| compound | space group | functional | result | measured |
|---|---|---|---|---|
| Se₂O₅ | P2₁/c | r²SCAN+rVV10 and r²SCAN | strongest Raman line 208 cm-1; strongest Raman line percent of area 16; strongest Raman line efficiency 880 ×10⁻⁹ per cm per sr; total Raman efficiency 5400 ×10⁻⁹ per cm per sr; mean electronic permittivity 3.40 | - |
| δ-AlO₃H₃ | - | DFT-r2SCAN | strongest Raman line 3226 cm-1; strongest Raman line percent of area 41; strongest Raman line efficiency 110 ×10⁻⁹ per cm per sr; total Raman efficiency 270 ×10⁻⁹ per cm per sr; mean electronic permittivity 2.70 | - |
| Re₂O₁₃S₂ | Pba2 | r²SCAN+rVV10 and r²SCAN | strongest Raman line 1061 cm-1; strongest Raman line percent of area 13; strongest Raman line efficiency 200 ×10⁻⁹ per cm per sr; total Raman efficiency 1500 ×10⁻⁹ per cm per sr; mean electronic permittivity 3.21 | - |
| Y₃WO₉B | P6₃ | DFT-r2SCAN | strongest Raman line 837 cm-1; strongest Raman line percent of area 23; strongest Raman line efficiency 110 ×10⁻⁹ per cm per sr; total Raman efficiency 480 ×10⁻⁹ per cm per sr; mean electronic permittivity 4.09 | - |
| AlYCO | P6₃mc | DFT-r2SCAN | strongest Raman line 312 cm-1; strongest Raman line percent of area 50; strongest Raman line efficiency 390 ×10⁻⁹ per cm per sr; total Raman efficiency 780 ×10⁻⁹ per cm per sr; mean electronic permittivity 6.73 | - |
| 1T-SnSeS | - | r²SCAN+rVV10 and r²SCAN | strongest Raman line 228 cm-1; strongest Raman line percent of area 80; strongest Raman line efficiency 9500 ×10⁻⁹ per cm per sr; total Raman efficiency 12000 ×10⁻⁹ per cm per sr; mean electronic permittivity 7.90 | - |
| BiRbS₂ | R-3m | r²SCAN+rVV10 and r²SCAN | strongest Raman line 257 cm-1; strongest Raman line percent of area 78; strongest Raman line efficiency 390 ×10⁻⁹ per cm per sr; total Raman efficiency 500 ×10⁻⁹ per cm per sr; mean electronic permittivity 6.88 | - |
| 6H-CdI2 | P3m1 | r²SCAN+rVV10 and r²SCAN | strongest Raman line 112 cm-1; strongest Raman line percent of area 83; strongest Raman line efficiency 1800 ×10⁻⁹ per cm per sr; total Raman efficiency 2100 ×10⁻⁹ per cm per sr; mean electronic permittivity 4.83 | CdI2 (phase not stated): electronic permittivity 4.3 (along c, infrared reflectivity) |
| KHTeOF₄ | P2₁ | DFT-r2SCAN | strongest Raman line 490 cm-1; strongest Raman line percent of area 17; strongest Raman line efficiency 41 ×10⁻⁹ per cm per sr; total Raman efficiency 240 ×10⁻⁹ per cm per sr; mean electronic permittivity 2.24 | - |
| AgZnPS4 | Pna21 | DFT-r2SCAN | strongest Raman line 409 cm-1; strongest Raman line percent of area 23; strongest Raman line efficiency 930 ×10⁻⁹ per cm per sr; total Raman efficiency 4000 ×10⁻⁹ per cm per sr; mean electronic permittivity 5.81 | - |
| hcp Ni | P6₃/mmc | DFT-r2SCAN | strongest Raman line 110 cm-1 | - |
| AgLa₅Se₈ | I-4 | r²SCAN+rVV10 and r²SCAN | strongest Raman line 151 cm-1; strongest Raman line percent of area 15; strongest Raman line efficiency 400 ×10⁻⁹ per cm per sr; total Raman efficiency 2700 ×10⁻⁹ per cm per sr; mean electronic permittivity 8.55 | - |